Calculated properties

Crystal & Space group & Theory & Result \\
\hline
As$_{2}$CoCu$_{2}$O$_{8}$ & P$\bar{1}$, #2 & r2SCAN+U & unit-cell volume (13 atoms) 154.2 Å³ \\
BaZnOS (barium zinc oxysulfide) & Cmcm, #63 & LDA & unit cell volume (16 atoms) 291.5 Å³ \\
CsVF3 & P63/mmc & r²SCAN & unit cell volume (10 atoms) 181.1 Å³ \\
La7LuTi8Sb8O48 & P312 & HSE06 & conventional cell volume (72 atoms) 962.6 Å³; volume per atom 13.37 Å³ \\